rhombohedral NaInSe2(10-14) with a monoclinic Cu2SiSe3(010) overlayer / r2SCAN+rVV10 / work of separation 0.54 J m-2 / shortest nearest-neighbor distance across the interface 2.35 angstrom / interfacial dipole 1.16 eV
ZnAg2Ba3 (P4/mmm, #123) / DFT (r2SCAN) / bare intraband plasma frequency ħω_p 3.75 eV / minimum unscreened ħω_p over polarizations 3.59 eV / lowest plasmon excitation energy 8.33 eV / solar absorptance of an opaque sample 45 % / visible transmittance T_vis at a film thickness of 10 nm 43 % / spectral extent of optical hyperbolicity 0.00 eV
spinel V2MgO4 (Fd-3m, #227), (100) slab / DFT (r2SCAN) / surface IP 3.49 eV
Rh3Zr2Y (P4/mmm, #123) / vdW-DF2 / average volume per atom 20.0 Å³ per atom
C6H7N3O (C2/c, #15) / r2SCAN+rVV10 / E above hull 268 meV/atom / cohesive energy per atom 4.78 eV atom⁻¹ / crystallographic density Dx 1.54 g/cm³
NbSrCsO4 (P2_1/m, #11) / r2SCAN shifted to the HSE06 gap / refractive index nb at 589 nm 1.71 / principal refractive index at 589 nm (axis nearly normal to the ab plane) 1.73 / refractive index at 589 nm in a direction 3° from the a axis 1.79
AlAuCaSr (Amm2, #38) / DFT (r2SCAN) / electric field gradient Vzz at Sr -2.56 ×10²¹ V/m² / EFG asymmetry parameter η at the Sr site 0.65 / Sr NQCC (absolute value) 18.9 MHz / highest Sr NQR frequency 3.04 MHz / electric field gradient Vzz at Ca 1.16 ×10²¹ V/m² / EFG asymmetry parameter η at the Ca site 0.61
Cu2Pt5Ge (Pbam, #55) / DFT (r2SCAN) / mean imaginary dielectric constant ε₂ due to interband transitions at wavelengths of 800 to 2500 nm 56
AlCu6 (R-3m, #166) / BEEF-vdW / density of states within about 0.2 eV of the Fermi energy 0.300 states/eV per atom
ZnLi2Si (P-3m1, #164), Al atom occupying a Zn lattice site (AlZn), 1 of 18 replaced / DFT (r2SCAN) / density of states within about 0.4 eV of the Fermi energy 0.074 states/eV per atom
half-Heusler CoHfSb, gap: HSE06, wavelength: 365, period: 100, width: 30, height: 150 / an index that was given by hand (remark: a lower bound, with an index that was given by hand) / extinction ratio of the wire-grid polariser at a wavelength of 365 nm 67.6 dB
Ti3Zn2Ga (P4/mmm), +1.5% biaxial strain in the (001) plane / DFT (r2SCAN) / lowest zone-center optical phonon frequency (negative if imaginary) 108.8 cm-1
InCo2 (P6_3/mmc, #194) / DFT (r2SCAN) / density of states within about 0.2 eV of the Fermi energy 0.894 states/eV per atom / DOS spin polarization near EF -69.60 % / maximum local spin moment 2.017 μB
In (indium) (P6_3/mmc, #194), P63/mmc before relaxation / DFT (r2SCAN) / crystallographic density Dx 7.227 g/cm³ / average nearest-neighbor distance 3.333 angstrom / unit-cell parameter a 3.333 angstrom / unit cell dimension c 10.96 angstrom / minimum pair distance r_min around In sites 3.333 angstrom; vs observed: In (face-centred tetragonal, I4/mmm): density 7.31 g/cm³ (293 K)
LaO2 (C2/m, #12) / PET-OMat-S (machine-learned potential) / lowest zone-center optical phonon frequency (negative if imaginary) 95.87 cm-1
ScLiCs2Cl6 (R-3m, #166), Sc on the Li site (ScLi), under the most favorable growth conditions for the defect / r2SCAN+rVV10 with HSE06 band edges (remark: further charges may be stable) / formation energy E_f of the defect with charge +2 for a Fermi level at the top of the valence band -7.82 eV / formation energy E_f of the defect with charge +1 for a Fermi level at the top of the valence band -4.50 eV / formation energy E_f of the defect with charge 0 for a Fermi level at the top of the valence band 0.09 eV
TiGa2MgO6 (R3, #146) / DFT (r2SCAN) / static relative permittivity 17.3
TiK2SeS2 (Cmcm, #63) / r2SCAN+rVV10 / splitting of the top two valence bands 0.21 eV
CsIBr2 (P63/mmc) / BEEF-vdW (remark: doubtful: it relaxed to a cell whose proportions differ from the given one's by over 8%) / enthalpy of formation -1.18 eV atom⁻¹
Ta3Y2NdO12 (C2/c, #15) / DFT (r2SCAN) / enthalpy of formation -3.53 eV atom⁻¹
In2(SO4)3·5H2O (P-1, #2) / hybrid DFT (HSE06) / calculated bandgap energy 6.33 eV
LaGe (lanthanum monogermanide) (Pnma, #62) / r2SCAN+rVV10 (remark: the magnetic order is undecided) / maximum local moment m_max 0.06 μB / μ_0M_s 0.00 T / absolute DOS spin polarization at EF 0.00 % / ferromagnetic stabilization energy relative to the lowest competing magnetic order -3 meV per magnetic atom
AlMgCu2Se4 (I-42m, #121) / DFT (r2SCAN) / enthalpy of formation -0.77 eV atom⁻¹
chalcopyrite ZnSiP2 (I-42d), W substituting for Si, 1 in 8 / DFT (r2SCAN) / unit-cell parameter a 5.387 angstrom / unit cell dimension c 10.53 angstrom / mean dopant–neighbour distance over the 4 closest atoms 2.345 angstrom / change in average atomic volume 1.256 %
Al3PtCa3 (C2/m, #12) / DFT (r2SCAN) / C44 35.9 GPa / C55 36.5 GPa / C66 23.4 GPa / C15 -1.1 GPa / C25 8.0 GPa / C35 -1.9 GPa
C15H14N2O3 (C2/c, #15) / hybrid DFT (HSE06) / calculated direct gap Eg^dir 3.75 eV / calculated Eg (with SOC) 3.75 eV
Cd2Zr3B4 (R-3m, #166) / DFT (r2SCAN) / modulus of elasticity in shear 86.4 GPa / Young modulus 214 GPa
RuTaGe (P-6m2, #187) / WC (remark: without LO-TO splitting) / maximum zone-center phonon frequency (no LO-TO splitting) 283 cm-1
Sr2MgPd4Sn3 (P-4m2) / DFT (r2SCAN) / electric field gradient Vzz at Sr 1.01 ×10²¹ V/m² / EFG asymmetry parameter η at the Sr site 0.73 / Sr NQCC (absolute value) 7.43 MHz / highest Sr NQR frequency 1.18 MHz / electric field gradient Vzz at Mg 1.03 ×10²¹ V/m² / EFG asymmetry parameter η at the Mg site 0.00
BaNiO3 (barium nickelate) (P6_3cm, #185) / DFT (r2SCAN) / enthalpy of formation -1.96 eV atom⁻¹
Na3H2F (C2/c, #15) / r2SCAN shifted to the HSE06 gap / refractive index at 589 nm normal to the bc plane 1.56 / refractive index nb at 589 nm 1.56 / refractive index at 589 nm for light polarized along c 1.57
Th2Mn2Ge2C (C2/m) / DFT (r2SCAN) / electric field gradient Vzz at Th -17.6 ×10²¹ V/m² / EFG asymmetry parameter η at the Th site 0.50 / Th NQCC (absolute value) 1321 MHz / highest Th NQR frequency 379 MHz / electric field gradient Vzz at Mn -5.06 ×10²¹ V/m² / EFG asymmetry parameter η at the Mn site 0.03